r2SCAN+rVV10 gives MgInBr3 (#62) a highest phonon frequency of 297 cm-1 and a highest longitudinal phonon frequency at gamma of 297 cm-1.

r2SCAN meta-GGA predicts that Pt2Si (I4/mmm) has a highest phonon frequency of 437 cm-1, a mean phonon frequency of 190 cm-1, a Debye temperature of the mean phonon frequency of 365 K, a widest phonon gap of 117 cm-1, a zero point energy of 35.4 meV/atom and an isochoric specific heat at 298 K of 0.164 J/(g K).

r2SCAN+rVV10 predicts that CuVO4 (#74) has a highest phonon frequency of 930 cm-1, a highest longitudinal phonon frequency at gamma of 921 cm-1, a mean phonon frequency of 409 cm-1, a Debye temperature of the mean phonon frequency of 785 K, a widest phonon gap of 41 cm-1 and a zero point energy of 76.1 meV/atom.

r2SCAN meta-GGA gives Mg2SiO4 (#70) a highest phonon frequency of 1049 cm-1, a highest longitudinal phonon frequency at gamma of 1049 cm-1, a mean phonon frequency of 449 cm-1, a Debye temperature of the mean phonon frequency of 862 K, a widest phonon gap of 194 cm-1 and a zero point energy of 83.6 meV/atom. Experiment gives Mg2SiO4 (forsterite, Pnma) a Debye temperature of 768 K (calorimetric, low-temperature heat capacity).

r2SCAN+rVV10 gives CaLaAsTe (R3m) a highest phonon frequency of 235 cm-1, a highest longitudinal phonon frequency at gamma of 234 cm-1, a mean phonon frequency of 127 cm-1, a Debye temperature of the mean phonon frequency of 243 K, a widest phonon gap of 0 cm-1 and a zero point energy of 23.6 meV/atom.

r2SCAN meta-GGA gives Ag6TaF12 (#148) (remark: may be too low, without LO-TO splitting) a highest phonon frequency of 679 cm-1.

r2SCAN meta-GGA gives Cu2SnS2 (Pm) a highest phonon frequency of 331 cm-1, a mean phonon frequency of 149 cm-1, a Debye temperature of the mean phonon frequency of 286 K, a widest phonon gap of 23 cm-1, a zero point energy of 27.7 meV/atom and an isochoric specific heat at 298 K of 0.379 J/(g K).

r2SCAN+rVV10 predicts that 3R-MoSeS (#160) has a highest phonon frequency of 443 cm-1, a mean phonon frequency of 249 cm-1, a Debye temperature of the mean phonon frequency of 477 K, a widest phonon gap of 43 cm-1, a zero point energy of 46.3 meV/atom and an isochoric specific heat at 298 K of 0.317 J/(g K).